First-principles data

According to HSE06 hybrid DFT, a La₆FeGe₂S₁₄(10-10) slab (P3) (terminated by a half-occupied layer of Fe over S, from the bulk band edges) has a conduction band minimum below the vacuum level of 2.8 eV.
According to r2SCAN meta-GGA, intermetallic CaY₅Al₄ (P4/mmm) has an unscreened Drude plasma frequency ħω_p of 2.22 eV, a minimum Drude plasma frequency over polarization directions of 1.59 eV, a lowest plasmon energy ħω_pl of 12.77 eV, a localized surface plasmon resonance quality factor −ε1/ε2 at 633 nm of 0.17, a solar absorptivity of the opaque material of 41 % and a luminous transmittance of a 10 nm thick film of 22 %.
According to r2SCAN meta-GGA, the barium platinum oxide BaPtO₃ (P6₃mc) has an energy separation ΔE to the next valence band of 0.00 eV.
According to HSE06 hybrid DFT, MgHgO2 (R-3m) has a heat of formation of -1.5 eV per atom.
According to r2SCAN meta-GGA, intermetallic BaPt₂Ga (Pmmn) has a Vzz(Ba) of -14.3 ×10²¹ V/m², an EFG asymmetry (Ba) of 0.42, an abs(CQ) for Ba of 81.5 MHz, a max. NQR freq. (Ba) of 41.9 MHz, a Vzz(Ga) of 7.89 ×10²¹ V/m² and an EFG asymmetry (Ga) of 0.20.
At the HSE06 + spin-orbit coupling level, electrons in AgInSe2 (R-3m) shows a maximum power factor per unit relaxation time (PF/τ) at 300 K of 12 ×10¹⁰ W/(m K² s), a maximum power factor per unit relaxation time (PF/τ) at 600 K of 23 ×10¹⁰ W/(m K² s) and a maximum power factor per unit relaxation time (PF/τ) at 900 K of 33 ×10¹⁰ W/(m K² s).
According to HSEsol, a (110) film of MgNbCo2 (about 11 Å thick, with Ag for the outermost Mg) has a density of states within about 0.2 eV of the Fermi energy of 0.498 states/eV per atom.
At the r2SCAN meta-GGA level, Sr3Pd2Ag7 (R-3m) shows an interband ε2 at 3 eV of 6.1 and an interband ε2 at 5 eV of 3.2.